Calculated properties

| crystal | space group | method | result |
|---|---|---|---|
| LuFe2O4 | P1 | r2SCAN+U | cell volume 86.38 Å³; number of formula units Z 1 |
| antifluorite potassium selenide | Fm3̄m | r2SCAN | cell volume (Z = 4) 453.9 Å³ |
| InGaP₂ | P3m1 | PBE | cell volume 94.37 Å³; number of formula units Z 1 |
| Ca₆ZnMnO₈ | P4/mmm | r2SCAN+U | cell volume 207.2 Å³; number of atoms in the cell 16 |